Simulation summary

Crystal	Symmetry	Functional	Result
MgCo2Al6O12	I41/amd	r²SCAN+U+rVV10	unit-cell volume (84 atoms) 793.0 Å³; volume per atom 9.440 Å³
ScIn3N4	Cm	r²SCAN+rVV10	cell volume 242.6 Å³; number of formula units Z 2; volume per atom 15.16 Å³
LaLuIr4B4N2	Cmmm	r²SCAN-L	volume of the conventional unit cell 302.5 Å³; number of formula units Z 2
WSeS	P-6m2	PET-MAD-S 1.6+D3(BJ) (machine-learned potential)	conventional cell volume 231.8 Å³; number of atoms in the cell 12